Mg2PbHgTe4 (P3m1, no. 156) | HSE06 | V/N: 37.3 Å³ per atom
TaMnFe4 (F-43m, no. 216) | r²SCAN | Ta-5d N(EF) per eV per Ta atom: 0.42 | Mn-3d N(EF) per eV per Mn atom: 0.18 | Fe-3d N(EF) per eV per Fe atom: 0.40
CaBiO(PO4) (P2_1/c, no. 14) | HSE06 | calculated minimum direct band gap: 5.39 eV | calculated Eg^SOC: 4.87 eV
Ti2Rh (I4/mmm, no. 139) | r²SCAN | ε2^inter(0.5 eV): 48 | ε2^inter(0.75 eV): 62 | ε2^inter(1 eV): 43 | ε2^inter(1.25 eV): 35 | ε2^inter(1.5 eV): 29 | ε2^inter(2 eV): 37
Ca2Cu2Ge3 (Cmcm, no. 63) | r²SCAN | hyperbolic bandwidth: 0.00 eV | avg. Im ε_inter for λ from 800 to 2500 nm: 15
GeSi2O6 (C2/c, no. 15), Ge_i | r2SCAN with HSE06 band edges (remark: further charges may be stable) | ZPL energy for electron capture by the +2 charge state: 3.46 eV | relaxation energy for electron capture in charge state +2: 1.71 eV | emission peak energy for radiative electron capture in charge state +2: 1.75 eV | luminescence band width at 300 K for capture of an electron by the defect with charge +2: 0.79 eV
RhIr2Pt6 (Fmmm) | r²SCAN | magnetization M: 0.41 Bohr magnetons per atom
Ti3Cu2Ga4 (C2/m, no. 12) | r²SCAN | ε2^inter(0.5 eV): 37 | ε2^inter(0.75 eV): 32 | ε2^inter(1 eV): 35 | ε2^inter(1.25 eV): 28 | ε2^inter(1.5 eV): 23 | ε2^inter(2 eV): 15
Mg3Pt2Sn2 (P63/mmc) | r²SCAN | Pt-5d N(EF) per eV per Pt atom: 0.12 | Sn-5s N(EF) per eV per Sn atom: 0.057 | Sn-5p N(EF) per eV per Sn atom: 0.36
In4Al3P5Bi2 (R3m) | r²SCAN | DOS near EF (about ±0.4 eV): 0.292 states/eV per atom
USbTe (P4/nmm, no. 129) | r2SCAN+rVV10 | ε2^inter(0.5 eV): 22 | ε2^inter(0.75 eV): 20 | ε2^inter(1 eV): 31 | ε2^inter(1.25 eV): 12 | ε2^inter(1.5 eV): 7.7 | ε2^inter(2 eV): 5.4
Ba2TiSe4 (P21/m), holes | r2SCAN with spin–orbit coupling | maximum PF/τ at 300 K: 15 ×10¹⁰ W/(m K² s) | maximum PF/τ at 600 K: 25 ×10¹⁰ W/(m K² s) | maximum PF/τ at 900 K: 28 ×10¹⁰ W/(m K² s)
La8IrPt3Te4 (R-3m, no. 166) | r2SCAN+rVV10 | formation enthalpy: -1.46 eV/atom
AgTeSe (R3m, no. 160) | r2SCAN+rVV10 | bare Drude plasma energy: 4.57 eV | position of the lowest plasmon resonance: 15.08 eV | solar absorptance αs (opaque): 51 % | hyperbolic bandwidth: 0.00 eV | avg. Im ε_inter for λ from 800 to 2500 nm: 8.2
Pr2OCl3 (C2/m, no. 12) | r2SCAN+rVV10 | formation enthalpy: -2.93 eV/atom
Y4Mg5Ag (C2/m, no. 12) | r²SCAN | average Bader volume of Y: 22.1 Å^3 | average Bader volume of Mg: 26.3 Å^3 | average Bader volume of Ag: 38.3 Å^3
NaGaSe2 (Ibam, no. 72), on the lattice of AgGaSe2 | r2SCAN+D3(BJ) | effective mass of electrons: 0.36 m₀
6H-SiC (000-1)/AuAl2 interface | r²SCAN | interface energy E_int: 1.99 J/m^2
La3RhSe2 (I4/mmm, no. 139) | r2SCAN+rVV10 | spectral reflectance R(λ) at 450 nm: 30 % | spectral reflectance R(λ) at 550 nm: 25 % | spectral reflectance R(λ) at 633 nm: 28 % | spectral reflectance R(λ) at 650 nm: 30 %
Mg2InMoO6 (P1, no. 1) | r2SCAN+U | K/G: 2.09 | longitudinal wave speed cL: 7.09 km/s | transverse sound velocity: 3.83 km/s | vm: 4.27 km/s | Debye temperature: 570 K | theoretical minimum κL: 1.6 W m⁻¹ K⁻¹
Na3ZnF6 (R3, no. 146), on the lattice of Na3HgF6 | HSE06 | calculated band-gap energy: 0.00 eV
N2S3O2 (C2/c) | r2SCAN+rVV10 | main component Vzz of the EFG tensor at N: -6.67 ×10²¹ V/m² | asymmetry parameter of the electric field gradient at N: 0.46 | N NQCC (absolute value): 3.30 MHz | N NQR frequency ν_NQR (highest line): 2.85 MHz | main component Vzz of the EFG tensor at O: -10.4 ×10²¹ V/m² | asymmetry parameter of the electric field gradient at O: 0.74
HfZr3S8 (R-3m, no. 166) | HSE06 | calculated band-gap energy: 1.61 eV
Ga2RuO7 (P-1) | r2SCAN+rVV10 | V/N: 12.3 Å³ per atom